Simulation summary

[DFT (r2SCAN)] CmF₃ (P6₃/mmc, #194): net magnetisation = 7 μB per formula unit, μ0M = 1.58 T
[r2SCAN+rVV10] CmTeI (Pmmn, #59): net magnetisation = 0.00 μB per formula unit